Computed values

compound, space group, case, theory, remark, result
Sr₃GeO₅, "P4/ncc, no. 130", temperature: 300, Boltzmann equation in r2SCAN, -, "mean lattice thermal conductivity at 300 K by the Boltzmann equation in r2SCAN 2.36 W/(m K); lattice thermal conductivity in its worst direction at 300 K by the Boltzmann equation in r2SCAN 2.16 W/(m K); ratio of the best direction's lattice thermal conductivity to the worst's at 300 K by the Boltzmann equation in r2SCAN 1.14; mean width of the phonons, as a share of their frequency, in r2SCAN at 300 K 3.6 %; share of the lattice thermal conductivity that is tunnelling between modes in r2SCAN at 300 K 26 %"
BaCaSnSb2, Cmc21, at 300 K, r2SCAN+rVV10, -, lattice thermal conductivity within one 100 nm grain (a) 0.72 W/(m K); lattice thermal conductivity within one 100 nm grain (b) 0.46 W/(m K); lattice thermal conductivity within one 100 nm grain (c) 0.60 W/(m K)
spinel Mg₂GeO₄, -, "tin atom occupying a germanium lattice site (SnGe), 1 of 8 replaced", r2SCAN meta-GGA, -, substitution energy 0.7 eV
CrZr₃S₈, "R3̄m, no. 166", -, r2SCAN+rVV10, -, vibrational free energy (50 K) 39 meV/atom; vibrational free energy (100 K) 36 meV/atom; vibrational free energy (200 K) 21 meV/atom; vibrational free energy (298 K) -4 meV/atom; vibrational free energy (600 K) -123 meV/atom; vibrational free energy (1000 K) -340 meV/atom
KY(CN₂)₂, "Pbcn, no. 60", -, r2SCAN meta-GGA, -, field gradient Vzz (K) 1.96 ×10²¹ V/m²; field gradient's asymmetry (K) 0.91; quadrupole coupling size (K) 2.86 MHz; highest NQR line (K) 1.62 MHz; field gradient Vzz (Y) 2.53 ×10²¹ V/m²; field gradient's asymmetry (Y) 0.20
Li₃As, "P6₃/mmc, no. 194", -, r2SCAN meta-GGA, -, hole mass (in the ab plane) 0.73 m_e; hole mass (along c) 2.1 m_e
Fe₂RhCl₈, "Cm, no. 8", -, r2SCAN+U+rVV10, -, energy above hull 110 meV/atom; density 3.04 g/cm³
MnCo₃, "Fm3̄m, no. 225", -, r2SCAN meta-GGA, -, states at the Fermi level per eV per atom of its element (Mn 3d) 0.29; states at the Fermi level per eV per atom of its element (Co 3d) 0.65
Sr₂NbSbO₇, "Cm, no. 8", -, SevenNet-l3i5 (machine-learned potential), -, bulk modulus 112 GPa
C15 ZrNi₂, -, -, MACE-MPA-0 (machine-learned potential), -, formation energy -0.4 eV per atom
LaCuNb₂O₇, "P4/mmm, no. 123", -, r2SCAN meta-GGA, -, net magnetic moment 0.0 μB per atom
"TiSi on Si(001), with segregated Be", -, -, r2SCAN meta-GGA, -, interface energy 1.52 J/m²
CaCu3Ga2Ta2O12, Pn-3, at 600 K, r2SCAN meta-GGA, -, median free path (heat carriers) 25 nm; median speed (heat carriers) 3.4 km/s; median lifetime (heat carriers) 6.4 ps
Au2RuBr6, R-3, -, rVV10, -, theoretical band gap 0.0 eV
Y₄BiSb₂As, "P2/m, no. 10", -, r2SCAN+rVV10, "metallic, and in good metals electrons carry most of the heat", bulk over shear modulus 1.58; longitudinal sound speed 4.43 km/s; transverse sound speed 2.60 km/s; mean sound speed 2.88 km/s; Debye temperature 280 K; minimum lattice thermal conductivity 0.57 W/(m K)
VFeIrPt, "Pmmm, no. 47", -, r2SCAN meta-GGA, -, permittivity at 633 nm (ε1) 9.8; permittivity at 633 nm (ε2) 46